First-principles data

DD-RSH-CAM run on C₈H₁₂Br₂O₄ in #14, missing H atom finished: donor level (+1/0) above E_v = 2.84 eV, donor ionization energy (+1/0) = 5.40 eV, acceptor ionization energy (0/-1) = 4.51 eV, acceptor level (0/-1) below E_c = 3.73 eV
HSE06 run on amorphous InGaZnO4, Ir on Ga's site, mean over sites (remark: this method failed its lab check; a learned potential made the glass; often metastable) finished: acceptor ionization energy (0/-1) = 3.36 eV, acceptor level (0/-1) below E_c = -0.69 eV, double acceptor level (-1/-2) above E_v = 3.30 eV, double acceptor level (-1/-2) below E_c = -0.62 eV, transition level (0/-2) above E_v = 3.35 eV, transition level (0/-2) below E_c = -0.66 eV
DD-RSH-CAM run on C4H5AgN2 in P21/c, H vacancy, site 4e at 0.16 0.48 0.11 finished: donor level (+1/0) above E_v = 1.13 eV, donor ionization energy (+1/0) = 4.72 eV, acceptor ionization energy (0/-1) = 4.07 eV, acceptor level (0/-1) below E_c = 1.77 eV
r2SCAN with HSE06 band edges run on SnBi₁₂O₂₀ in #197, interstitial O (remark: further charges may be stable) finished: transition level (+2/0) above E_v = 1.03 eV, transition level (+2/0) below E_c = 2.48 eV, transition level (0/-2) above E_v = 1.52 eV, transition level (0/-2) below E_c = 2.00 eV
HSE06 run on yttrium pentaphosphate (YP₅O₁₄) in #15, N on the O site, site 8f at 0.24 0.24 0.64 finished: acceptor ionization energy (0/-1) = 2.02 eV, acceptor level (0/-1) below E_c = 5.48 eV
DD-RSH-CAM run on LiTaO3 in Pnma, Ni on Li's site (remark: further charges may be stable) finished: triple donor level (+3/+2) above E_v = 0.06 eV, triple donor level (+3/+2) below E_c = 5.37 eV, double donor level (+2/+1) above E_v = 0.88 eV, double donor level (+2/+1) below E_c = 4.55 eV
HSE06 run on SnPF₇ in #1, missing F atom, site 1a at 0.54 0.92 0.87 (remark: further charges may be stable) finished: transition level (+1/-1) above E_v = 4.14 eV, transition level (+1/-1) below E_c = 2.10 eV
r2SCAN run on monoclinic hafnia, F on the O site complexed with S on the O site (remark: F_O–S_O(+7) is lower with its parts further apart; F_O–S_O(+7) may not be converged; F_O–S_O(+5) may not be converged; a level of F_O–S_O may be missing) finished: transition level (+7/+5) above E_v = 0.01 eV